BaDy2NiO5 (space group Immm) by SOGGA (remark: other calculations of this phase find no net moment) -> total magnetic moment per formula unit 11.11 Bohr magnetons
Zn3Al6SiP4Se8 (space group I-4) by r2SCAN -> net magnetic moment 0.00 μB per formula unit
CdV2B2O7 (space group R-3c) by PBE+U -> total magnetic moment per formula unit 0.00 μB
Li6Pt2Sn (space group R-3m) by r2SCAN -> total magnetic moment per formula unit 0.00 Bohr magnetons
Ca4Mg3H14 (space group P-62m) by r2SCAN -> total spin moment per formula unit 0.00 μB
YCoC (space group P42/mmc) by LDA -> magnetic moment 0.18 μB per formula unit
MnInGaTe4 (space group I-4) by PBEsol (remark: not the ground state) -> magnetic moment per formula unit 5.00 μB
Rb2MnCoF6 (space group P4/mmm) by r2SCAN (remark: another spin order may be lower) -> magnetic moment per formula unit 2.0 μB
FrMnP (space group P4/nmm) by PBEsol -> net magnetic moment 0.00 μB/formula unit
Mn2PCl (space group P-6m2) by LDA -> net moment 0.00 μB/formula unit
cubic strontium nickel tungstate (space group Fm-3m) by SCAN (remark: other calculations of this phase find no net moment) -> total magnetic moment 2.00 μB per formula unit
Ba2LaRuS6 (space group Fm-3m) by PBEsol (remark: not the ground state) -> total spin moment per formula unit 2.71 μB
Fe3Co2Ni (space group P-3m1) by PBE -> magnetic moment 12.52 μB/formula unit
MgF2 (magnesium fluoride) (space group I4/m) by HSE06 -> total spin moment 0.00 μB/formula unit
Rh3Bi2Te (space group Cmcm) by r2SCAN -> total spin moment 0.00 μB/formula unit
β-zirconium nitride iodide by r²SCAN+D4 -> total spin moment 0.00 μB/formula unit
nine-layer rhombohedral barium ruthenate by r²SCAN+D4 -> net magnetic moment 0.67 μB per formula unit
Fe5Al4 (space group I4/mmm) by r2SCAN -> total spin moment 12.44 μB/formula unit
rock-salt barium selenide (space group Fm-3m) by r²SCAN+rVV10 -> total magnetic moment per formula unit 0.00 μB
In6WO12 (space group R-3) by r2SCAN -> total spin moment per formula unit 0.00 μB
Hf3AlN (space group Cmcm) by r²SCAN+rVV10 -> total magnetic moment per formula unit 0.00 Bohr magnetons
FeGeO2 (space group P4/nmm) by HSE06 (remark: not the ground state) -> magnetic moment per formula unit 4.00 μB
LiAg2VO4 (space group P-42c) by r²SCAN+rVV10 -> net magnetic moment 0.00 μB per formula unit
klockmannite CuSe (space group P63/mmc) by r2SCAN -> total spin moment 0.00 μB per formula unit
Sr2Rh3Sb4 (space group Fmmm) by r2SCAN -> total magnetic moment 0.71 μB/formula unit
SrCu2S2 (space group I41/amd) by r2SCAN -> total magnetic moment per formula unit 0.00 μB
BaFe2Se4 (space group I4/m) by HSE06 (remark: not the ground state) -> total spin moment per formula unit 6.00 μB
CsMgMn2I8 (space group R-3) by r²SCAN+U+rVV10 -> net magnetic moment 9.0 μB/formula unit
Lu2Hf2O7 (lutetium hafnate) (space group C2/m) by r²SCAN0 -> total magnetic moment per formula unit 0.00 μB
RbPO2F2 (rubidium difluorophosphate) (space group Pnma) by PBEsol -> total magnetic moment 0.00 μB/formula unit
Ta2ICl (space group P-6) by r²SCAN+rVV10 -> magnetic moment 0.00 μB/formula unit
Y2InN (space group Cmcm) by r2SCAN (remark: the magnetic order is undecided) -> total spin moment 0.6 μB/formula unit